Computed values

## rhombohedral KDyO2 in R-3m, rhombohedral
r²SCAN results
conventional cell volume (hexagonal axes): 191.9 Å³
number of atoms in the cell: 12